Simulation summary

We ran GGA-PBEsol on B2 MgLa (Pm-3m) and found that its unit cell volume is 59.57 Å³, its number of atoms in the cell is 2 and its volume per atom is 29.78 Å³.

We ran GGA-PBEsol on TiNb7 (P4/mmm) and found that its cell volume (Z = 1) is 138.9 Å³.

We ran r2SCAN+rVV10 on monoclinic Ba₃Ce₂UAs₆ (C2/m) and found that its volume of the unit cell (24 atoms) is 735.8 Å³.

When Mg2Cd3S4Te (R3m) is calculated with r²SCAN, the unit cell volume (hexagonal axes) is 789.1 Å³ and the number of formula units Z is 3.

When cubic zirconium dodecaboride (ZrB₁₂) (Fm3̄m) is calculated with MS2, the unit-cell volume (52 atoms) is 400.4 Å³.

When monoclinic PmMg₉Cd₆Bi₁₁ (Pm) is calculated with r²SCAN, the unit cell volume is 1693 Å³ and the number of formula units Z is 2.

When tetragonal Ba₃SrIn₄O₁₀ (P4₂/mmc) is calculated with r²SCAN, the unit cell volume is 573.5 Å³, the number of formula units Z is 2 and the volume per atom is 15.93 Å³.

When Y2GaAlN4 (Cmmm) is calculated with GGA-PBEsol, the unit cell volume is 197.5 Å³ and the number of formula units Z is 2.

We ran r²SCAN on TaGa2 (Cmcm) and found that its unit cell volume (12 atoms) is 192.1 Å³.

When tetragonal LaCoRh₂B (P4/mmm) is calculated with r²SCAN, the cell volume is 74.35 Å³ and the number of formula units Z is 1.

When Cu2SiS3 (Imm2) is calculated with r2SCAN+rVV10, the volume of the unit cell is 206.9 Å³ and the number of atoms in the cell is 12.

We ran MACE-MPA-0 (machine-learned potential) on tetragonal Si₂C₃ (I4̄m2) and found that its unit cell volume is 192.3 Å³ and its number of atoms in the cell is 20.

We ran r2SCAN+D3(BJ)-ATM on In3Ga3AlSb7 (R3m) and found that its volume of the conventional unit cell (hexagonal axes, 42 atoms) is 1312 Å³.

We ran GGA-PBE on tetragonal AgCuAu (I4mm) and found that its cell volume V (6 atoms) is 95.63 Å³.

We ran r²SCAN on monoclinic Sn₆Se₅ (C2/m) and found that its cell volume is 604.9 Å³ and its number of atoms in the cell is 22.

We ran r2SCAN+rVV10 on tetragonal germanium(IV) sulfide (GeS₂) (P4₂/nmc) and found that its volume of the unit cell (6 atoms) is 133.0 Å³.